Calculated properties

cubic Au3 Mo4 O12 [#204], -1% biaxial strain in the (001) plane / PBEsol+DMFT / coefficient of the T-linear term in the electronic heat capacity 18.73 mJ/(mol K²)
tetragonal Au1 V1 [#129], at 8 GPa / PBEsol+DMFT / coefficient of the T-linear term in the electronic heat capacity 14.842 mJ/(mol K²)
orthorhombic Pd2 Sb1 Sn1 [#38] / PBEsol+DMFT / coefficient of the T-linear term in the electronic heat capacity 3.416 mJ/(mol K²)
tetragonal Hf1 Ni2 Si2 [#139] / PBEsol+DMFT / coefficient of the T-linear term in the electronic heat capacity 5.765 mJ/(mol K²)
tetragonal As3 Cu1 Ti2 [#115], on the lattice of CuHf2As3 / PBEsol+DMFT / coefficient of the T-linear term in the electronic heat capacity 10.242 mJ/(mol K²)
Co2ZnSi [P4/mmm], (110) surface, 3.8 Å film / PBEsol+DMFT / coefficient of the T-linear term in the electronic heat capacity 15.912 mJ/(mol K²)
cubic Al1 Co4 Ti3 [#229] / PBEsol+DMFT / coefficient of the T-linear term in the electronic heat capacity 44.304 mJ/(mol K²)
tetragonal Mn2 W1 [#139] / PBEsol+DMFT / coefficient of the T-linear term in the electronic heat capacity 91.17 mJ/(mol K²)
tetragonal Cu1 N2 Ni7 [#123], on the lattice of Mn7CuN2 / PBEsol+DMFT / coefficient of the T-linear term in the electronic heat capacity 125.7 mJ/(mol K²)
D022 VPt3 [I4/mmm], +3% biaxial strain in the (100) plane, other dimensions held / PBEsol+DMFT / coefficient of the T-linear term in the electronic heat capacity 19.436 mJ/(mol K²)
monoclinic La4 Ni1 Pt3 Sn2 [#8] / PBEsol+DMFT / coefficient of the T-linear term in the electronic heat capacity 16.42 mJ/(mol K²)
tetragonal Co1 Mn8 [#139] / PBEsol+DMFT (remark: not the ground state) / coefficient of the T-linear term in the electronic heat capacity 63.801 mJ/(mol K²)
Nb2C [P-3m1] / PBEsol+DMFT / coefficient of the T-linear term in the electronic heat capacity 2.919 mJ/(mol K²); vs expt.: NbC0.5 (alloy, orthorhombic): Sommerfeld coefficient = 0.839 mJ/(mol K²)
HfTiMoPd [P4mm], +2.4% biaxial strain in the (001) plane / PBEsol+DMFT / coefficient of the T-linear term in the electronic heat capacity 7.424 mJ/(mol K²)
cubic Ag1 La1 Ni4 [#216] / PBEsol+DMFT / coefficient of the T-linear term in the electronic heat capacity 41.850 mJ/(mol K²)
trigonal Co2 Ga3 [#164], -1% uniaxial strain along [0001] / PBEsol+DMFT / coefficient of the T-linear term in the electronic heat capacity 16.435 mJ/(mol K²)
trigonal Fe3 Mn8 Nb1 [#156] / PBEsol+DMFT / coefficient of the T-linear term in the electronic heat capacity 51.82 mJ/(mol K²)
Y3Pt2Ni3 [P-62m], on the lattice of Y3Pt2Au3 / PBEsol+DMFT / coefficient of the T-linear term in the electronic heat capacity 41.360 mJ/(mol K²)
rhombohedral Se2 Ti1 [#160] / PBEsol+DMFT / coefficient of the T-linear term in the electronic heat capacity 1.464 mJ/(mol K²)
tetragonal Cu1 Rh1 Sb2 Sr1 [#129], (100) facet, 6.8 Å film / PBEsol+DMFT / coefficient of the T-linear term in the electronic heat capacity 8.290 mJ/(mol K²)
tetragonal Co1 Ga3 Ti4 [#123] / PBEsol+DMFT / coefficient of the T-linear term in the electronic heat capacity 21.440 mJ/(mol K²)
orthorhombic As4 Pd1 Sr3 [#71] / PBEsol+DMFT / coefficient of the T-linear term in the electronic heat capacity 2.824 mJ/(mol K²)
tetragonal Co1 Ta2 [#140], +1% biaxial strain in the (110) plane / PBEsol+DMFT / coefficient of the T-linear term in the electronic heat capacity 6.282 mJ/(mol K²)
orthorhombic Co1 Ir3 Si2 [#26] / PBEsol+DMFT / coefficient of the T-linear term in the electronic heat capacity 10.926 mJ/(mol K²)